Simulation summary

At the r2SCAN meta-GGA level, HfPdGe in P-62m shows an EFG tensor eigenvalue Vzz for Hf of 2.10 ×10²¹ V/m², a Hf-site field-gradient asymmetry parameter of 0.79, an abs(CQ) for Hf of 171 MHz, a highest nuclear quadrupole resonance frequency of hafnium of 34.3 MHz, an EFG tensor eigenvalue Vzz for Pd of -3.42 ×10²¹ V/m² and a Pd-site field-gradient asymmetry parameter of 0.72. According to r2SCAN+rVV10, Ba3NiAu in C2/m has a stiffness coefficient c46 of 0.4 GPa. According to r2SCAN+rVV10, In3Sb in Pmmm has a DOS at the Fermi level of 0.38 per eV per atom. According to r2SCAN+U, TlCuO in Cccm has a mass per unit volume of 7.97 g/cc and a decomposition energy ΔEd (compound minus competing phases) of 12 meV atom⁻¹.